Simulation summary

1. Mg2MoO4 in P4122: r2SCAN+U energy offset ΔE to the next same-spin valence band 0.00 eV
2. tetragonal Rh2CaSi2 in I4/mmm, No. 139, (104) facet: r²SCAN surface formation energy 1.46 J m⁻²
3. trigonal Cr5Te8 in P-3m1, No. 164: HSE06 calculated band gap 0.00 eV
4. orthorhombic ZnK2Te2 in Ibam, No. 72, n-type conduction: r2SCAN + SOC maximum power factor divided by relaxation time at 300 K 4.8 ×10¹⁰ W/(m K² s), maximum power factor divided by relaxation time at 600 K 15 ×10¹⁰ W/(m K² s), maximum power factor divided by relaxation time at 900 K 25 ×10¹⁰ W/(m K² s)